Calculated properties

Q: What does anisotropic Eliashberg theory in r2SCAN give for MoH2 (Fm-3m) (spin-orbit: if heavy)?
A: The superconducting temperature by anisotropic Eliashberg theory in r2SCAN, with any correction for spin-orbit coupling is 12.6 K.